## C4H14Cl2N2O6Zn [C2/c]
r2SCAN+rVV10 results
distance to the next valence band: 0.00 eV

## Bi2CuS3 [P-1]
r2SCAN+rVV10 results
distance to the next valence band: 0.42 eV

## BaSiAs$_{2}$O$_{8}$ [C2/m, #12]
DFT (r2SCAN) results
distance to the next valence band: 0.07 eV

## C$_{14}$H$_{12}$N$_{2}$O$_{6}$ [P2$_{1}$/c, #14]
r2SCAN+rVV10 results
distance to the next valence band: 0.00 eV

## InTaTeO5(TeO3) [Pca21]
DFT (r2SCAN) results
distance to the next valence band: 0.52 eV

## CsK2InP2 [Ibam]
r2SCAN+rVV10 results
distance to the next valence band: 0.01 eV

## RbLaSiC$_{4}$N$_{8}$ [I-4, #82]
DFT (r2SCAN) results
distance to the next valence band: 0.15 eV

## MgBa$_{2}$AsP [Cmc2$_{1}$, #36]
r2SCAN+rVV10 results
distance to the next valence band: 0.08 eV

## Zr2Pd2InBi [I-42d]
DFT (r2SCAN) results
distance to the next valence band: 0.00 eV

## LuOI [P4/nmm]
r2SCAN+rVV10 results
distance to the next valence band: 0.00 eV

## potassium indium tin oxide K$_{2}$In$_{2}$SnO$_{6}$ [C2/m, #12]
DFT (r2SCAN) results
distance to the next valence band: 0.04 eV

## C$_{7}$H$_{10}$FN$_{3}$O$_{3}$S [P-1, #2]
r2SCAN+rVV10 results
distance to the next valence band: 0.46 eV

## potassium gallium sulfide K$_{3}$GaS$_{3}$ [C2/m, #12]
r2SCAN+rVV10 results
distance to the next valence band: 0.06 eV

## Ba2YTaO6 [I4/m]
DFT (r2SCAN) results
distance to the next valence band: 0.00 eV

## CsHg2InCl4 [P1]
r2SCAN+rVV10 results
distance to the next valence band: 1.36 eV

## C$_{28}$H$_{14}$F$_{10}$N$_{4}$ [P-1, #2]
r2SCAN+rVV10 results
distance to the next valence band: 0.10 eV